| compound | method | remark | result |
|---|---|---|---|
| amorphous Si68Al32 oxide | r2SCAN+rVV10 | a learned potential made the glass | isochoric specific heat capacity from harmonic phonons at 100 K 0.265 J/g·K; isochoric specific heat capacity from harmonic phonons at 150 K 0.420 J/g·K; isochoric specific heat capacity from harmonic phonons at 200 K 0.551 J/g·K; isochoric specific heat capacity from harmonic phonons at 250 K 0.661 J/g·K; isochoric specific heat capacity from harmonic phonons at 300 K 0.752 J/g·K; isochoric specific heat capacity from harmonic phonons at 400 K 0.890 J/g·K |
| glassy (La2O3)0.361(HfO2)0.639 | r2SCAN+rVV10 | a learned potential made the glass | isochoric specific heat capacity from harmonic phonons at 500 K 0.338 J/g·K; isochoric specific heat capacity from harmonic phonons at 600 K 0.347 J/g·K |
| glassy (HfO2)0.568(SiO2)0.379(Al2O3)0.053 | r2SCAN+rVV10 | a learned potential made the glass | isochoric specific heat capacity from harmonic phonons at 500 K 0.443 J/g·K; isochoric specific heat capacity from harmonic phonons at 600 K 0.464 J/g·K |
| amorphous Zn64In36 oxide | r2SCAN+rVV10 | a learned potential made the glass | isochoric specific heat capacity from harmonic phonons at 100 K 0.205 J/g·K; isochoric specific heat capacity from harmonic phonons at 150 K 0.290 J/g·K; isochoric specific heat capacity from harmonic phonons at 200 K 0.353 J/g·K; isochoric specific heat capacity from harmonic phonons at 250 K 0.398 J/g·K; isochoric specific heat capacity from harmonic phonons at 300 K 0.430 J/g·K; isochoric specific heat capacity from harmonic phonons at 400 K 0.468 J/g·K |
| glassy (ZrO2)0.573(SiO2)0.385(La2O3)0.042 | r2SCAN+rVV10 | a learned potential made the glass | isochoric specific heat capacity from harmonic phonons at 500 K 0.614 J/g·K; isochoric specific heat capacity from harmonic phonons at 600 K 0.641 J/g·K |
| glassy Ge28Se62S10 | r2SCAN+rVV10 | a learned potential made the glass | isochoric specific heat capacity from harmonic phonons at 500 K 0.335 J/g·K; isochoric specific heat capacity from harmonic phonons at 600 K 0.338 J/g·K |
| non-crystalline Co59Fe28Y13 | r²SCAN | a learned potential made the glass | isochoric specific heat capacity from harmonic phonons at 500 K 0.392 J/g·K; isochoric specific heat capacity from harmonic phonons at 600 K 0.395 J/g·K |
| glassy (Bi2O3)0.618(Ga2O3)0.2(PbO)0.182 | r2SCAN+rVV10 | a learned potential made the glass | isochoric specific heat capacity from harmonic phonons at 100 K 0.138 J/g·K; isochoric specific heat capacity from harmonic phonons at 150 K 0.182 J/g·K; isochoric specific heat capacity from harmonic phonons at 200 K 0.213 J/g·K; isochoric specific heat capacity from harmonic phonons at 250 K 0.236 J/g·K; isochoric specific heat capacity from harmonic phonons at 300 K 0.251 J/g·K; isochoric specific heat capacity from harmonic phonons at 400 K 0.271 J/g·K |
| non-crystalline Ni50W30B20 (at.%) | r²SCAN | a learned potential made the glass | isochoric specific heat capacity from harmonic phonons at 500 K 0.272 J/g·K; isochoric specific heat capacity from harmonic phonons at 600 K 0.277 J/g·K |
| glassy (In2O3)0.655(Al2O3)0.115(HfO2)0.23 | r2SCAN+rVV10 | a learned potential made the glass | isochoric specific heat capacity from harmonic phonons at 500 K 0.421 J/g·K; isochoric specific heat capacity from harmonic phonons at 600 K 0.434 J/g·K |
| glassy (ZrO2)0.58(SiO2)0.23(TiO2)0.19 | r2SCAN+rVV10 | a learned potential made the glass | isochoric specific heat capacity from harmonic phonons at 100 K 0.199 J/g·K; isochoric specific heat capacity from harmonic phonons at 150 K 0.315 J/g·K; isochoric specific heat capacity from harmonic phonons at 200 K 0.407 J/g·K; isochoric specific heat capacity from harmonic phonons at 250 K 0.477 J/g·K; isochoric specific heat capacity from harmonic phonons at 300 K 0.530 J/g·K; isochoric specific heat capacity from harmonic phonons at 400 K 0.601 J/g·K |
| glassy (Al2O3)0.386(Y2O3)0.189(HfO2)0.283(ZrO2)0.142 | r2SCAN+rVV10 | a learned potential made the glass | isochoric specific heat capacity from harmonic phonons at 500 K 0.566 J/g·K; isochoric specific heat capacity from harmonic phonons at 600 K 0.590 J/g·K |
| glassy Sb28Te20Se52 | r2SCAN+rVV10 | a learned potential made the glass | isochoric specific heat capacity from harmonic phonons at 100 K 0.196 J/g·K; isochoric specific heat capacity from harmonic phonons at 150 K 0.221 J/g·K; isochoric specific heat capacity from harmonic phonons at 200 K 0.232 J/g·K; isochoric specific heat capacity from harmonic phonons at 250 K 0.237 J/g·K; isochoric specific heat capacity from harmonic phonons at 300 K 0.240 J/g·K; isochoric specific heat capacity from harmonic phonons at 400 K 0.243 J/g·K |
| glassy Ge27As23Se31S19 | r2SCAN+rVV10 | a learned potential made the glass | isochoric specific heat capacity from harmonic phonons at 100 K 0.231 J/g·K; isochoric specific heat capacity from harmonic phonons at 150 K 0.287 J/g·K; isochoric specific heat capacity from harmonic phonons at 200 K 0.317 J/g·K; isochoric specific heat capacity from harmonic phonons at 250 K 0.334 J/g·K; isochoric specific heat capacity from harmonic phonons at 300 K 0.344 J/g·K; isochoric specific heat capacity from harmonic phonons at 400 K 0.355 J/g·K |
| non-crystalline Co56Hf10Ni6B28 | r²SCAN | a learned potential made the glass | isochoric specific heat capacity from harmonic phonons at 500 K 0.405 J/g·K; isochoric specific heat capacity from harmonic phonons at 600 K 0.413 J/g·K |
| glassy (SiO2)0.606(B2O3)0.187(Al2O3)0.103(GeO2)0.103 | r2SCAN+rVV10 | a learned potential made the glass | isochoric specific heat capacity from harmonic phonons at 100 K 0.273 J/g·K; isochoric specific heat capacity from harmonic phonons at 150 K 0.419 J/g·K; isochoric specific heat capacity from harmonic phonons at 200 K 0.544 J/g·K; isochoric specific heat capacity from harmonic phonons at 250 K 0.649 J/g·K; isochoric specific heat capacity from harmonic phonons at 300 K 0.739 J/g·K; isochoric specific heat capacity from harmonic phonons at 400 K 0.878 J/g·K |
| amorphous Si38Al33Hf29 oxide | r2SCAN+rVV10 | a learned potential made the glass | isochoric specific heat capacity from harmonic phonons at 500 K 0.581 J/g·K; isochoric specific heat capacity from harmonic phonons at 600 K 0.612 J/g·K |
| glassy Si61B33H6 (at.%, 2.066 g/cm3) | r2SCAN+rVV10 | a learned potential made the glass | isochoric specific heat capacity from harmonic phonons at 100 K 0.296 J/g·K; isochoric specific heat capacity from harmonic phonons at 150 K 0.486 J/g·K; isochoric specific heat capacity from harmonic phonons at 200 K 0.638 J/g·K; isochoric specific heat capacity from harmonic phonons at 250 K 0.754 J/g·K; isochoric specific heat capacity from harmonic phonons at 300 K 0.840 J/g·K; isochoric specific heat capacity from harmonic phonons at 400 K 0.955 J/g·K |
| non-crystalline Fe78Co12P10 | r²SCAN | a learned potential made the glass; some cells are partly ordered | isochoric specific heat capacity from harmonic phonons at 500 K 0.449 J/g·K; isochoric specific heat capacity from harmonic phonons at 600 K 0.453 J/g·K |
| glassy Ge9Se81S10 | r2SCAN+rVV10 | a learned potential made the glass | isochoric specific heat capacity from harmonic phonons at 100 K 0.233 J/g·K; isochoric specific heat capacity from harmonic phonons at 150 K 0.276 J/g·K; isochoric specific heat capacity from harmonic phonons at 200 K 0.299 J/g·K; isochoric specific heat capacity from harmonic phonons at 250 K 0.312 J/g·K; isochoric specific heat capacity from harmonic phonons at 300 K 0.319 J/g·K; isochoric specific heat capacity from harmonic phonons at 400 K 0.327 J/g·K |
| non-crystalline Fe60Co24P16 | r²SCAN | a learned potential made the glass | isochoric specific heat capacity from harmonic phonons at 100 K 0.245 J/g·K; isochoric specific heat capacity from harmonic phonons at 150 K 0.336 J/g·K; isochoric specific heat capacity from harmonic phonons at 200 K 0.385 J/g·K; isochoric specific heat capacity from harmonic phonons at 250 K 0.413 J/g·K; isochoric specific heat capacity from harmonic phonons at 300 K 0.430 J/g·K; isochoric specific heat capacity from harmonic phonons at 400 K 0.448 J/g·K |
| amorphous Zn58Ga22W20 oxide | r2SCAN+rVV10 | a learned potential made the glass | isochoric specific heat capacity from harmonic phonons at 500 K 0.488 J/g·K; isochoric specific heat capacity from harmonic phonons at 600 K 0.504 J/g·K |
| non-crystalline Co60Zr15B5P20 | r²SCAN | a learned potential made the glass | isochoric specific heat capacity from harmonic phonons at 500 K 0.427 J/g·K; isochoric specific heat capacity from harmonic phonons at 600 K 0.433 J/g·K |
| glassy (Al2O3)0.515(SiO2)0.485 | r2SCAN+rVV10 | a learned potential made the glass | isochoric specific heat capacity from harmonic phonons at 500 K 1.00 J/g·K; isochoric specific heat capacity from harmonic phonons at 600 K 1.06 J/g·K |